Computed values

| crystal | symmetry | theory | result |
|---|---|---|---|
| La2TeO6 | P212121 | PET-OMat, harmonic, on a structure that the potential relaxed and DFT didn't | upper edge divided by lower edge of the lowest-frequency gap in the phonon spectrum computed with a machine-learning force field (1 without a gap) 1.06; zero-point energy from a machine-learned potential 59.0 meV/atom; vibrational entropy at 298 K by a learned potential 204.3 J/(mol K) |
| CaPd5 | P6/mmm | PET-OMAD-S (machine-learned potential) | lowest optical phonon frequency at Γ (imaginary shown as negative) 59.89 cm-1; coefficient of linear expansion at room temperature averaged over the three principal axes 10.15 10⁻⁶/K; Grüneisen parameter at room temperature 1.803; CP(T = 300 K) 145.14 J/(mol K); absolute entropy at 298.15 K 221.52 J/(mol K) |
| Ba2RuRhSi2 | P-4m2 | PBEsol+DMFT | coefficient of the T-linear term in the electronic heat capacity 9.456 mJ/(mol K²) |
| lanthanum ruthenium chloride La4RuCl5 | C2/m | r²SCAN+rVV10 | energy above the ground-state hull 44 meV/atom; cohesive energy (E_coh) 5.03 eV atom⁻¹; electronic DOS g(EF) 0.21 per eV per atom; bare electronic specific heat coefficient γ 4.9 mJ/(mol K²); density ρ 4.75 g/cm³ |
| lanthanum magnesium palladium antimonide La2MgPd3Sb4 | P-4m2 | DFT-r2SCAN | energy above the ground-state hull 75 meV/atom; cohesive energy (E_coh) 4.12 eV atom⁻¹; electronic DOS g(EF) 0.28 per eV per atom; bare electronic specific heat coefficient γ 6.7 mJ/(mol K²); density ρ 7.76 g/cm³; ΔHf (incl. SOC) -0.906 eV atom⁻¹ |
| La-Y-Rh compound La2YRh9 | R-3m | DFT-r2SCAN | energy above the ground-state hull 32 meV/atom; cohesive energy (E_coh) 5.62 eV atom⁻¹; electronic DOS g(EF) 0.99 per eV per atom; bare electronic specific heat coefficient γ 27.8 mJ/(mol K²); density ρ 10.06 g/cm³ |
| CoGeAs | P21/c | DFT-r2SCAN | energy above the ground-state hull 60 meV/atom; cohesive energy (E_coh) 3.94 eV atom⁻¹; electronic DOS g(EF) 0.31 per eV per atom; bare electronic specific heat coefficient γ 2.19 mJ/(mol K²); density ρ 7.58 g/cm³ |
| Ni2PdCu | P4/mmm | DFT-r2SCAN | energy above the ground-state hull 96 meV/atom; cohesive energy (E_coh) 4.29 eV atom⁻¹; electronic DOS g(EF) 0.74 per eV per atom; bare electronic specific heat coefficient γ 7.00 mJ/(mol K²); density ρ 9.99 g/cm³ |